Task: estimate the PBEsol+DMFT result for RuDyAsO (P4/nmm) (on the lattice of LaRuAsO).
Answer: linear specific heat coefficient γ 2.880 mJ/(mol K²)

Q: What does PBEsol+DMFT give for a (001)-oriented CoSeS surface (P213) (8.3 Å film)?
A: The linear specific heat coefficient γ is 12.339 mJ/(mol K²).

Task: estimate the r2SCAN+rVV10 result for Au4Sn2Bi3 (C2/m).
Answer: energy above hull (E_hull) 46 meV atom⁻¹, E_coh 3.33 eV/atom, electronic density of states at the Fermi level N(EF) 0.44 per eV per atom, band-structure Sommerfeld coefficient γ_band 9.45 mJ/(mol K²), crystal density 12.36 g/cc and DFT+SOC formation energy -0.007 eV/atom

Task: estimate the r2SCAN result for La2NiIrO6 (P21/c).
Answer: energy above hull (E_hull) 0.0 meV atom⁻¹, E_coh 6.07 eV/atom, electronic density of states at the Fermi level N(EF) 0.04 per eV per atom, band-structure Sommerfeld coefficient γ_band 1.0 mJ/(mol K²), crystal density 8.35 g/cc and DFT+SOC formation energy -2.420 eV/atom

Task: estimate the r2SCAN+rVV10 result for ordered HgSe0.2S0.8 (P3m1).
Answer: energy above hull (E_hull) 45 meV atom⁻¹, E_coh 2.07 eV/atom, electronic density of states at the Fermi level N(EF) 0.009 per eV per atom, band-structure Sommerfeld coefficient γ_band 0.04 mJ/(mol K²), crystal density 7.65 g/cc and DFT+SOC formation energy -0.211 eV/atom

Task: estimate the r2SCAN result for GaRu3Sc2 (R-3m).
Answer: energy above hull (E_hull) 42 meV atom⁻¹, E_coh 5.46 eV/atom, electronic density of states at the Fermi level N(EF) 0.62 per eV per atom, band-structure Sommerfeld coefficient γ_band 8.76 mJ/(mol K²) and crystal density 7.81 g/cc

Task: estimate the PBEsol+DMFT result for Pd4Ag (C2/m).
Answer: linear specific heat coefficient γ 21.540 mJ/(mol K²)

Q: What does r2SCAN+rVV10 give for melt-quenched amorphous Al0.32Ta0.07Te0.61O1.88 (remark: a learned potential made the glass)?
A: The S_vib(300 K) is 2.53 k_B per atom and the vibrational zero-point energy is 70.9 meV atom⁻¹.

Task: estimate the r2SCAN result for TaRb3O4 (Pnma).
Answer: vib. entropy (50 K) 51.2 J/(mol K), vib. entropy (100 K) 119.2 J/(mol K), vib. entropy (200 K) 214.4 J/(mol K), vib. entropy (298 K) 279.2 J/(mol K), vib. entropy (600 K) 405.6 J/(mol K) and vib. entropy (1000 K) 504.0 J/(mol K)

Q: What does r2SCAN+rVV10, harmonic give for HfCs2S3 (Cmcm)?
A: The r2SCAN ratio of the top to the bottom of the first phonon gap (1 if gapless) is 1.15, the r2SCAN zero-point vibrational energy is 27.9 meV atom⁻¹ and the r2SCAN vibrational entropy at 298 K is 249.6 J/(mol K).

Q: What does r2SCAN, harmonic, at constant volume give for Os4Lu3Si13 (Pm-3n)?
A: The constant-volume heat capacity at 298 K (r2SCAN, harmonic approximation) is 442 J/(mol K).

Task: estimate the r2SCAN+rVV10 result for Ba3PAt2 (C2/m).
Answer: energy above hull (E_hull) 0.0 meV atom⁻¹, electronic density of states at the Fermi level N(EF) 0.49 per eV per atom, band-structure Sommerfeld coefficient γ_band 6.90 mJ/(mol K²), crystal density 5.69 g/cc and DFT+SOC formation energy -1.463 eV/atom

Task: estimate the r2SCAN result for Zr5Sb3As (P63/mcm).
Answer: heat capacity at 50 K and constant volume 71.1 J/(mol K), heat capacity at 100 K and constant volume 154.8 J/(mol K), heat capacity at 200 K and constant volume 202.5 J/(mol K), heat capacity at 298 K and constant volume 214.2 J/(mol K), heat capacity at 600 K and constant volume 222.3 J/(mol K) and heat capacity at 1000 K and constant volume 223.2 J/(mol K)

Task: estimate the PBEsol+DMFT result for a (11-20)-oriented Ga3ZnCo4 surface (R-3m) (4.0 Å film).
Answer: linear specific heat coefficient γ 93.52 mJ/(mol K²)

Task: estimate the r2SCAN+U result for Co3O5F (P2/m).
Answer: energy above hull (E_hull) 171 meV atom⁻¹, electronic density of states at the Fermi level N(EF) 0.26 per eV per atom, band-structure Sommerfeld coefficient γ_band 5.49 mJ/(mol K²) and crystal density 5.81 g/cc

Q: What does PBEsol+DMFT give for MoZrN (P4/nmm)?
A: The linear specific heat coefficient γ is 3.054 mJ/(mol K²).

Task: estimate the r2SCAN+rVV10 result for melt-quenched amorphous Al0.57B0.22Ge0.16Ti0.05O1.6 (remark: a learned potential made the glass).
Answer: S_vib(300 K) 1.68 k_B per atom and vibrational zero-point energy 96.4 meV atom⁻¹

Task: estimate the PBEsol+DMFT result for VTe2 (P-6m2).
Answer: linear specific heat coefficient γ 20.697 mJ/(mol K²)

Task: estimate the PBEsol+DMFT result for YRh2B2C (I4/mmm).
Answer: linear specific heat coefficient γ 4.560 mJ/(mol K²)

Task: estimate the PBEsol+DMFT result for CoNi3 (P63/mmc) (-2.4% biaxial strain in the (0001) plane).
Answer: linear specific heat coefficient γ 84.08 mJ/(mol K²)

Task: estimate the r2SCAN result for Al2GaPd4Mg (R-3m).
Answer: energy above hull (E_hull) 29 meV atom⁻¹, E_coh 4.31 eV/atom, electronic density of states at the Fermi level N(EF) 0.30 per eV per atom, band-structure Sommerfeld coefficient γ_band 5.60 mJ/(mol K²) and crystal density 8.17 g/cc

Task: estimate the PBEsol+DMFT result for PbSn3Co2 (Fmm2).
Answer: linear specific heat coefficient γ 11.004 mJ/(mol K²)

Task: estimate the r2SCAN+rVV10 result for BiLaLi (P63/mmc).
Answer: energy above hull (E_hull) 0.0 meV atom⁻¹, E_coh 3.70 eV/atom, electronic density of states at the Fermi level N(EF) 0.65 per eV per atom, band-structure Sommerfeld coefficient γ_band 4.62 mJ/(mol K²), crystal density 7.30 g/cc and DFT+SOC formation energy -0.881 eV/atom

Task: estimate the r2SCAN result for Zn5La (P6/mmm).
Answer: heat capacity at 50 K and constant volume 61.2 J/(mol K), heat capacity at 100 K and constant volume 113.4 J/(mol K), heat capacity at 200 K and constant volume 138.6 J/(mol K), heat capacity at 298 K and constant volume 144.6 J/(mol K), heat capacity at 600 K and constant volume 148.2 J/(mol K) and heat capacity at 1000 K and constant volume 149.4 J/(mol K)